Calculated properties

rhombohedral RuCuAl4 (R-3m, No. 166) | SevenNet-l3i5 (machine-learned potential) | conventional cell volume (hexagonal axes, 18 atoms) 304.0 Å³
monoclinic tin(IV) oxide (C2/c, No. 15) | rigid-ion Morse (force field) | volume of the conventional unit cell (Z = 8) 402.6 Å³